First-principles data

Task: estimate the r2SCAN+SOC result for rhombohedral Pt₆SnPb₅ (R32) (-0.75% (0001) biaxial strain).
Answer: density of states within about 0.4 eV of the Fermi energy 0.430 states/eV per atom, strain energy per atom 1.602 meV atom⁻¹ and average in-plane stress (tensile positive) -1.539 GPa

Q: What does HLE17 give for N-site C (C_N) (next to 3 Nb and 3 Ta) in trigonal TaNbVN₃ (P3m1) (16.7% C-doped)?
A: The density of states within about 0.4 eV of the Fermi energy is 0.351 states/eV per atom.

Task: estimate the PBEsol result for monoclinic MnAu₈Cu₂ (C2/m) (-1.5% (100) biaxial strain).
Answer: density of states within about 0.4 eV of the Fermi energy 0.314 states/eV per atom, spin polarization P close to the Fermi level -7.95 %, maximum spin magnetic moment on a single atom 4.009 μ_B, strain energy per atom 2.278 meV atom⁻¹ and average in-plane stress (tensile positive) -1.504 GPa

Q: What does r2SCAN+SOC give for Pd-site Y (Y_Pd) in PdCoO₂ delafossite (substituted fraction x = 1/7)?
A: The density of states within about 0.4 eV of the Fermi energy is 0.221 states/eV per atom.

Task: estimate the r2SCAN result for Hf-site Li (Li_Hf) in rocksalt HfN (Fm3̄m) (12.5% Li-doped).
Answer: density of states within about 0.4 eV of the Fermi energy 0.205 states/eV per atom

Task: estimate the PBEsol result for Sn-site Ga (Ga_Sn) (site 1 of 3) in hexagonal CaNb₆Sn₆ (P6/mmm) (substituted fraction x = 1/12).
Answer: density of states within about 0.4 eV of the Fermi energy 0.610 states/eV per atom

Q: What does HISS give for a neutral Zr-on-Ag antisite in ZrAgCu (P-6m2) (36-atom cell)?
A: The density of states within about 0.4 eV of the Fermi energy is 0.567 states/eV per atom.

Q: What does rVV10 give for Ta-site Zr (Zr_Ta) in 1T-TaS₂ (25% Zr-doped)?
A: The density of states within about 0.4 eV of the Fermi energy is 0.468 states/eV per atom.

Q: What does PBEsol give for neutral Ti on the Al site (Ti_Al) in rhombohedral Ti₂AlC (R3̄m) (28-atom supercell)?
A: The density of states within about 0.4 eV of the Fermi energy is 0.609 states/eV per atom.

Task: estimate the PBEsol result for Ge substituting for Si (site 1 of 2) in Hf2NiSi3 (Fmmm) (1 in 18).
Answer: density of states within about 0.4 eV of the Fermi energy 0.266 states/eV per atom

Task: estimate the PBEsol result for monoclinic Ru₅Co₂Ni₅ (C2/m).
Answer: density of states within about 0.4 eV of the Fermi energy 1.345 states/eV per atom, spin polarization P close to the Fermi level -0.65 % and maximum spin magnetic moment on a single atom 0.828 μ_B

Task: estimate the PBEsol result for Ti5Nb2Au (I4/mmm).
Answer: density of states within about 0.4 eV of the Fermi energy 1.492 states/eV per atom

Q: What does HSE06 give for As substituting for Sn in a sheet of TiNiSnS3 (1 in 6)?
A: The density of states within about 0.4 eV of the Fermi energy is 0.113 states/eV per atom.

Task: estimate the AM05 result for rhombohedral RuCo₂Ni₂Si₁₀ (R3m) (uniaxial strain ∥ [0001]: +2.4%).
Answer: density of states within about 0.4 eV of the Fermi energy 0.266 states/eV per atom

Task: estimate the HSE06 result for hexagonal Pt₇Ge₃Si (P6̄m2) (lattice fixed to that of Ni₇Ge₃Si).
Answer: density of states within about 0.4 eV of the Fermi energy 0.228 states/eV per atom

Q: What does rVV10 give for orthorhombic Ta₂SnVS₈ (Pmm2)?
A: The density of states within about 0.4 eV of the Fermi energy is 0.409 states/eV per atom, the spin polarization P close to the Fermi level is -18.55 % and the maximum spin magnetic moment on a single atom is 1.176 μ_B.

Q: What does HSE12 give for monoclinic OsRuAl₄ (P2₁/c) (2:2 superlattice) (remark: doubtful: differences from other cells or methods may come from unequal k-meshes, smearings or other settings)?
A: The density of states within about 0.4 eV of the Fermi energy is 0.239 states/eV per atom.

Q: What does optB88-vdW give for the neutral Al vacancy (V_Al) (site 1 of 2) in orthorhombic PdAl₃ (Pnma) (32-atom supercell)?
A: The density of states within about 0.4 eV of the Fermi energy is 0.298 states/eV per atom.

Q: What does PBEsol give for monoclinic YSc₃CNS₂ (C2/m)?
A: The density of states within about 0.4 eV of the Fermi energy is 0.246 states/eV per atom and the mixing enthalpy with respect to P2/m Y₄CNS₂ and P2/m Sc₄CNS₂ is 41.06 meV atom⁻¹.

Task: estimate the rMS-RPBEl result for Fe-site In (In_Fe) in cubic Fe₂Al₃Si (Fd3̄m) (substituted fraction x = 1/8) (remark: doubtful: the average over energy may be far from the value at the Fermi level itself, and can even change the other way).
Answer: density of states within about 0.4 eV of the Fermi energy 0.487 states/eV per atom

Q: What does LDA give for Al-site Pb (Pb_Al) in cubic La₆Al₂NO (Fm3̄m) (substituted fraction x = 1/8)?
A: The density of states within about 0.4 eV of the Fermi energy is 0.513 states/eV per atom.

Q: What does HSE06 give for the neutral vanadium vacancy (Vac_V) (site 2 of 2) in tetragonal V₅RuSi₂ (P4̄m2) (32-atom supercell)?
A: The density of states within about 0.4 eV of the Fermi energy is 0.436 states/eV per atom.

Q: What does r2SCAN-L give for Mg substituting for Sn in AuInSn (P42/mmc) (1 in 8)?
A: The density of states within about 0.4 eV of the Fermi energy is 0.364 states/eV per atom.

Task: estimate the r2SCAN-L result for Au-site Be (Be_Au) in L12-ordered Au₃Cu (substituted fraction x = 1/24).
Answer: density of states within about 0.4 eV of the Fermi energy 0.300 states/eV per atom

Q: What does HSE06 give for hexagonal Mo₃InC₂ (P6₃/mmc)?
A: The density of states within about 0.4 eV of the Fermi energy is 0.562 states/eV per atom.

Q: What does r2SCAN-L give for Te-site P (P_Te) in trigonal Zr₆AlTe₂ (P31m) (substituted fraction x = 1/6)?
A: The density of states within about 0.4 eV of the Fermi energy is 0.694 states/eV per atom.

Q: What does HSE06 give for N-site C (C_N) (site 1 of 7) in tetragonal Hf₃Ti₄N₇ (I4mm) (7.14% C-doped)?
A: The density of states within about 0.4 eV of the Fermi energy is 0.290 states/eV per atom.

Task: estimate the HSE06 result for trigonal HfMo₂Si₃C₆ (P3m1) (remark: doubtful: the average over energy may be far from the value at the Fermi level itself, and can even change the other way).
Answer: density of states within about 0.4 eV of the Fermi energy 0.224 states/eV per atom

Q: What does r2SCAN+rVV10 give for cubic Ni₂SnS₄ (Fd3̄m)?
A: The density of states within about 0.4 eV of the Fermi energy is 0.737 states/eV per atom.

Q: What does r2SCAN+SOC give for tetragonal TiWC (I4₁md)?
A: The density of states within about 0.4 eV of the Fermi energy is 0.388 states/eV per atom.

Q: What does r2SCAN+D3(BJ)+SOC give for Sn-site Sb (Sb_Sn) in cubic IrSn₂ (Fm3̄m) (substituted fraction x = 1/16)?
A: The density of states within about 0.4 eV of the Fermi energy is 0.371 states/eV per atom.

Task: estimate the PBEsol result for trigonal Au₃Ag₇Al (P3).
Answer: density of states within about 0.4 eV of the Fermi energy 0.287 states/eV per atom